Ga$_2$NiSc$_2$ (space group Amm2) by MACE-MPA-0 (machine-learned potential) -> unit cell volume 172.8 Å³, number of formula units Z 2, volume per atom 17.28 Å³